DFT results

Task: estimate the HSE06, on the structure from HSEsol result for I-Cu2WS4.
Answer: electronic contribution to the relative permittivity at the HSE06 level 5.28